First-principles data

Compound; Space group; System; Method; Remark; Result
Ag3NbF8; C222; -; r²SCAN+rVV10; -; E_form -2.16 eV per atom
Ga3O3(PO4); R3m; conduction-band electrons; r²SCAN + spin-orbit coupling; -; "Seebeck coefficient α for a doping density of 1e+18/cm³ at room temperature -361 uV/K; Seebeck coefficient α for a doping density of 1e+19/cm³ at room temperature -175 uV/K; Seebeck coefficient α for a doping density of 1e+20/cm³ at room temperature -50 uV/K"
hexagonal BN(0001)/TiO2(110) (P42/mnm) heterostructure; -; -; r²SCAN+rVV10 with HSE06 band edges; -; "E_v(film) - E_v(substrate) 1.67 eV; E_c(film) - E_c(substrate) 3.81 eV"
Na2Pb2O3; C2/m; -; r²SCAN+rVV10; -; "shortest Pb–O bond length 2.23 Å; shortest Na–O bond length 2.33 Å"
MnPd6Pt5; Cmmm; -; r2SCAN meta-GGA; -; "Bader partial charge averaged over Mn sites 1.04 e; Bader partial charge averaged over Pd sites 0.02 e; Bader partial charge averaged over Pt sites -0.24 e"
Hf3BN2; Immm; -; r2SCAN meta-GGA; -; "F_vib including zero-point energy at 50 K 62 meV/atom; F_vib including zero-point energy at 100 K 60 meV/atom; F_vib including zero-point energy at 200 K 50 meV/atom; F_vib including zero-point energy at 298 K 31 meV/atom; F_vib including zero-point energy at 600 K -62 meV/atom; F_vib including zero-point energy at 1000 K -242 meV/atom"
PtGeSe; P21/c; -; r2SCAN meta-GGA; -; "volume-normalized absorption cross section of a small nanosphere in water (400–700 nm) 6.8 μm²/μm³; volume-normalized absorption cross section of a small nanosphere in water (700–1350 nm) 1.3 μm²/μm³"
SiSn; P63mc; -; r²SCANh; -; V/N 27.0 Å3/atom
C14H10Cl4; P21; -; r²SCAN+rVV10; -; "shortest C–H bond length 1.08 Å; smallest carbon–carbon separation d_min 1.39 Å; shortest C–Cl bond length 1.74 Å"
Si0.8Al0.2O1.63N0.18/GaN gate stack; -; -; r²SCAN with hybrid band edges; a learned potential made the glass; E_v(semiconductor) - E_v(insulator) 1.082 eV
Na3PmTb2Se6; C2/m; -; r²SCAN+rVV10; -; E_form -1.99 eV per atom
La2Zn4InAl3; P-4m2; -; r2SCAN meta-GGA; -; "intraband plasma frequency 4.59 eV; rms band velocity at the Fermi level 7.42 ×10⁵ m/s; ρ·λ 18.6 ×10⁻¹⁶ Ω m²; plasma frequency along the direction where it is lowest 3.60 eV; Drude plasma energy (maximum over directions) 5.02 eV; ρλ product along the best axis 16.4 ×10⁻¹⁶ Ω m²"
Si5C; Imm2; at 6 GPa; GFN1-xTB (tight binding); -; density of electronic states g(E) within roughly 0.2 eV on either side of the Fermi level 0.050 states/eV per atom
RbGdS2; R-3m; -; r²SCAN+rVV10 shifted to the HSE06 gap; -; "index of refraction at 589 nm for light polarized perpendicular to the c-axis 2.32; refractive index at 589 nm for light polarized along c 2.19"
LaNi4Ir; Cmmm; -; r2SCAN meta-GGA; -; "intraband plasma frequency 3.77 eV; rms band velocity at the Fermi level 3.23 ×10⁵ m/s; ρ·λ 12.3 ×10⁻¹⁶ Ω m²; plasma frequency along the direction where it is lowest 3.15 eV; Drude plasma energy (maximum over directions) 4.12 eV; ρλ product along the best axis 10.4 ×10⁻¹⁶ Ω m²"
La3AuGe3; Imm2; -; r2SCAN meta-GGA; -; "elastic modulus c11 117 GPa; elastic modulus c12 50.6 GPa; elastic modulus c13 50.2 GPa; elastic modulus c22 113 GPa; elastic modulus c23 39.0 GPa; elastic modulus c33 140 GPa"